Crystal	Symmetry	Functional	Result
rhombohedral CoPd$_{2}$Sn$_{4}$	R-3m	r2SCAN meta-GGA	abs(C$_{Q}$) for Pd 76.6 MHz; frequency of the uppermost Pd NQR line 23.0 MHz
monoclinic CuMg$_{2}$O$_{8}$Ta$_{2}$	C2/c	r2SCAN+U	abs(C$_{Q}$) for Mg 7.36 MHz; frequency of the uppermost Mg NQR line 2.10 MHz; principal component of the electric field gradient at the tantalum site 18.0 ×10²¹ V/m²; (V$_{xx}$ − V$_{yy}$)/V$_{zz}$ at the Ta site 0.28; abs(C$_{Q}$) for Ta 1379 MHz; frequency of the uppermost Ta NQR line 293 MHz
Rb2NaInSb2	Ibam	r2SCAN+rVV10	abs(C$_{Q}$) for Na 1.54 MHz; frequency of the uppermost Na NQR line 0.778 MHz; principal component of the electric field gradient at the indium site 1.95 ×10²¹ V/m²; (V$_{xx}$ − V$_{yy}$)/V$_{zz}$ at the In site 0.13; abs(C$_{Q}$) for In 36.4 MHz; frequency of the uppermost In NQR line 6.06 MHz
rhombohedral CaGaNi$_{2}$	R-3m	r2SCAN meta-GGA	abs(C$_{Q}$) for Ni 14.1 MHz; frequency of the uppermost Ni NQR line 7.05 MHz; principal component of the electric field gradient at the gallium site 13.3 ×10²¹ V/m²; (V$_{xx}$ − V$_{yy}$)/V$_{zz}$ at the Ga site 0.00; abs(C$_{Q}$) for Ga 54.8 MHz; frequency of the uppermost Ga NQR line 27.4 MHz
orthorhombic CuLuSe$_{3}$Sr	Cmcm	r2SCAN meta-GGA	abs(C$_{Q}$) for Lu 185 MHz; frequency of the uppermost Lu NQR line 38.3 MHz; principal component of the electric field gradient at the copper site 1.11 ×10²¹ V/m²; (V$_{xx}$ − V$_{yy}$)/V$_{zz}$ at the Cu site 0.60; abs(C$_{Q}$) for Cu 5.88 MHz; frequency of the uppermost Cu NQR line 3.11 MHz
monoclinic CuInSe$_{3}$Zr	P2$_{1}$/m	r2SCAN meta-GGA	abs(C$_{Q}$) for In 35.9 MHz; frequency of the uppermost In NQR line 5.90 MHz; principal component of the electric field gradient at the zirconium site -2.95 ×10²¹ V/m²; (V$_{xx}$ − V$_{yy}$)/V$_{zz}$ at the Zr site 0.27; abs(C$_{Q}$) for Zr 12.6 MHz; frequency of the uppermost Zr NQR line 3.72 MHz
orthorhombic AlBa$_{2}$Ge$_{2}$Sr	Ibam	r2SCAN meta-GGA	abs(C$_{Q}$) for Sr 39.1 MHz; frequency of the uppermost Sr NQR line 6.40 MHz; principal component of the electric field gradient at the aluminum site 0.05 ×10²¹ V/m²; (V$_{xx}$ − V$_{yy}$)/V$_{zz}$ at the Al site 0.09; abs(C$_{Q}$) for Al 0.193 MHz; frequency of the uppermost Al NQR line 0.058 MHz
tetragonal Ba$_{2}$Ga$_{3}$PdSn$_{4}$	P-4m2	r2SCAN meta-GGA	abs(C$_{Q}$) for Pd 49.4 MHz; frequency of the uppermost Pd NQR line 14.8 MHz
CsGeVF6	P1	r2SCAN+U	abs(C$_{Q}$) for Ge 77.0 MHz; frequency of the uppermost Ge NQR line 12.8 MHz; principal component of the electric field gradient at the vanadium site 6.56 ×10²¹ V/m²; (V$_{xx}$ − V$_{yy}$)/V$_{zz}$ at the V site 0.77; abs(C$_{Q}$) for V 8.25 MHz; frequency of the uppermost V NQR line 1.65 MHz
tetragonal Ca$_{3}$Ga$_{4}$La	P4/mmm	r2SCAN meta-GGA	abs(C$_{Q}$) for Ga 4.08 MHz; frequency of the uppermost Ga NQR line 2.06 MHz
RbMn(CO3)2	P-1	r2SCAN+U	abs(C$_{Q}$) for Mn 26.9 MHz; frequency of the uppermost Mn NQR line 8.02 MHz; principal component of the electric field gradient at the carbon site 2.88 ×10²¹ V/m²; (V$_{xx}$ − V$_{yy}$)/V$_{zz}$ at the C site 0.34
Ba3Sr3As2P4	P-62m	r2SCAN+rVV10	abs(C$_{Q}$) for Sr 14.2 MHz; frequency of the uppermost Sr NQR line 2.24 MHz; principal component of the electric field gradient at the arsenic site 30.7 ×10²¹ V/m²; (V$_{xx}$ − V$_{yy}$)/V$_{zz}$ at the As site 0.00; abs(C$_{Q}$) for As 231 MHz; frequency of the uppermost As NQR line 115 MHz
LiSeH·H2O	C2/m	r2SCAN+rVV10	abs(C$_{Q}$) for O 7.15 MHz; frequency of the uppermost O NQR line 1.91 MHz; principal component of the electric field gradient at the selenium site 36.6 ×10²¹ V/m²; (V$_{xx}$ − V$_{yy}$)/V$_{zz}$ at the Se site 0.07
orthorhombic Ca$_{2}$CuZn	Amm2	r2SCAN meta-GGA	abs(C$_{Q}$) for Zn 10.6 MHz; frequency of the uppermost Zn NQR line 2.88 MHz
KLaTeS	R3m	r2SCAN+rVV10	abs(C$_{Q}$) for S 0.278 MHz; frequency of the uppermost S NQR line 0.139 MHz
tetragonal CuO$_{4}$Sr$_{2}$	I4/mmm	r2SCAN meta-GGA	abs(C$_{Q}$) for Cu 15.7 MHz; frequency of the uppermost Cu NQR line 7.84 MHz